Computed values

compound  symmetry  theory  result
uranium trisilicide  Pm-3m, #221  HSEsol  unit cell volume 63.52 Å³; number of atoms in the cell 4; volume per atom 15.88 Å³
rock-salt indium monoantimonide  -  DFT (r2SCAN)  unit cell volume (Z = 4) 225.8 Å³
FeTiS2  P-3m1, #164  SevenNet-l3i5 (machine-learned potential)  unit cell volume 56.99 Å³; number of formula units Z 1
Lu2SrF8  C2/m, #12  DFT (r2SCAN)  unit cell volume 279.4 Å³; number of atoms in the cell 22
hcp elemental lead  P63/mmc, #194  PBEsol+D3  unit cell volume (2 atoms) 57.76 Å³; volume per atom 28.88 Å³
Sn2Mn5Cr4  R-3m, #166  DFT (PBEsol)  unit cell volume (hexagonal axes, 33 atoms) 403.9 Å³
IrGe  P63/mmc, #194  DFT (r2SCAN)  unit cell volume 64.68 Å³; number of formula units Z 2; volume per atom 16.17 Å³
Ti4GaAlN2  P-6m2  DFT (PBEsol)  unit cell volume 102.2 Å³; number of atoms in the cell 8; volume per atom 12.77 Å³
SnIn  P4/mmm, #123  hybrid DFT (HSE06)  unit cell volume 54.77 Å³; number of formula units Z 1; volume per atom 27.39 Å³
HSCl7  P-1, #2  r2SCAN+rVV10  unit cell volume 474.5 Å³; number of atoms in the cell 18
Bi3Zr  Cmcm, #63  r2SCAN+rVV10  unit cell volume 444.5 Å³; number of atoms in the cell 16
Pt5CrNb  P6/mmm, #191  DFT (r2SCAN)  unit cell volume (14 atoms) 226.2 Å³